WC predicts that trigonal Mg$_{2}$SrSb$_{2}$ (P$\bar{3}$m1) has a unit cell volume (Z = 1) of 148.3 Å³ and a volume per atom of 29.67 Å³. OFR2 predicts that AgH3N3C3O3Cl (R3m) has a unit cell volume (hexagonal axes) of 539.0 Å³, a number of atoms in the cell of 42 and a volume per atom of 12.83 Å³. DFT (LDA) gives zincblende gallium mononitride (F$\bar{4}$3m) a unit cell volume of 92.14 Å³ and a number of atoms in the cell of 8. PET-MAD-S 1.6 (machine-learned potential) gives tetragonal BaGeAs$_{2}$ (I$\bar{4}$2d) a unit cell volume of 456.0 Å³ and a number of formula units Z of 4. EAM (force field) predicts that rhombohedral Al$_{3}$NiW$_{2}$ (R$\bar{3}$m) (remark: doubtful: it relaxed to a cell whose proportions differ from the given one's by over 8%) has a unit cell volume (hexagonal axes) of 274.9 Å³ and a number of atoms in the cell of 18. DFT-r2SCAN predicts that Ba2ZrF8 (Pnma) has a unit cell volume (44 atoms) of 648.1 Å³ and a volume per atom of 14.73 Å³. DFT-r2SCAN predicts that tetragonal Fe$_{3}$Mn$_{4}$ZnN$_{8}$ (P$\bar{4}$m2) has a unit cell volume of 173.6 Å³, a number of atoms in the cell of 16 and a volume per atom of 10.85 Å³. DFT-r2SCAN gives orthorhombic ZrZn$_{3}$O$_{5}$ (Pca2$_{1}$) a unit cell volume of 830.9 Å³, a number of atoms in the cell of 72 and a volume per atom of 11.54 Å³.